DFT results

formula & space group & theory & remark & result \\
\hline
trigonal AlIn$_{5}$N$_{6}$ & No. 156 & PBEsol & - & unit cell volume (Z = 1) 175.6 Å³; volume per atom 14.63 Å³ \\
YMg3Bi3 & R3m & r2SCAN & - & volume of the conventional unit cell (hexagonal axes) 657.9 Å³; number of atoms in the cell 21; volume per atom 31.33 Å³ \\
tetragonal In$_{2}$ScYN$_{4}$ & No. 139 & SevenNet-l3i5 (machine-learned potential) & - & conventional cell volume (16 atoms) 210.6 Å³; volume per atom 13.16 Å³ \\
monoclinic InBiS$_{2}$ & No. 11 & r2SCAN & - & volume of the conventional unit cell (Z = 2) 215.7 Å³; volume per atom 26.96 Å³ \\
monoclinic Te$_{8}$S & No. 5 & r2SCAN & - & volume of the unit cell 1271 Å³; number of atoms in the cell 36 \\
trigonal GdK$_{3}$F$_{6}$ & No. 164 & r2SCAN+rVV10 & - & unit cell volume 171.2 Å³; number of atoms in the cell 10 \\
trigonal SnWZrS$_{6}$ & No. 156 & rev-vdW-DF2 & - & unit cell volume 188.0 Å³; number of formula units Z 1 \\
rhombohedral Cu$_{2}$SbBr & No. 166 & PET-OMat-S (machine-learned potential) & - & unit cell volume (hexagonal axes, Z = 3) 238.4 Å³; volume per atom 19.87 Å³ \\
monoclinic SiP & No. 12 & HSE06 & - & unit cell volume (72 atoms) 1626 Å³ \\
In6AsSb5 & Cm & PBEsol & - & cell volume (24 atoms) 805.2 Å³ \\
rhombohedral Si$_{2}$GeSn & No. 166 & PBEsol & - & unit cell volume (hexagonal axes, 24 atoms) 578.5 Å³ \\
orthorhombic F & No. 69 & LDA & - & unit cell volume (8 atoms) 91.69 Å³ \\
tetragonal Al$_{3}$Ir$_{4}$Ti & No. 139 & r2SCAN & - & unit-cell volume 221.8 Å³; number of formula units Z 2; volume per atom 13.86 Å³ \\
beta-HgS & No. 216 & PBEsol+D3 & - & conventional cell volume (Z = 4) 191.9 Å³; volume per atom 23.98 Å³ \\
CuAuVO5 & C2/m & r2SCAN+U & - & unit cell volume (32 atoms) 453.8 Å³ \\
cubic MgFeMnV & No. 216 & PBEsol & doubtful & conventional cell volume (16 atoms) 199.4 Å³ \\
Ta2Nb5V5 & P2/m & optPBE-vdW & - & conventional cell volume (12 atoms) 196.6 Å³ \\
Cu2InGaO4 & P-3m1 & PBE & - & cell volume 102.9 Å³; number of formula units Z 1 \\
SrBaPb2S6 & I-42m & LDA & - & conventional cell volume 546.3 Å³; number of formula units Z 2 \\
C & R-3m & rev-vdW-DF2 & - & unit-cell volume (hexagonal axes, 12 atoms) 107.2 Å³ \\
FeGa3 & P42/mnm & PBE & - & volume of the conventional unit cell 257.8 Å³; number of atoms in the cell 16 \\
trigonal PtS$_{2}$ & No. 164 & vdW-DF-cx & - & unit-cell volume (3 atoms) 51.95 Å³; volume per atom 17.32 Å³ \\
orthorhombic LaGe$_{5}$ & No. 71 & r2SCAN & - & conventional cell volume 254.1 Å³; number of formula units Z 2 \\
NbGeAs & I4mm & PET-OMat-S (machine-learned potential) & - & unit cell volume 100.6 Å³; number of formula units Z 2; volume per atom 16.76 Å³ \\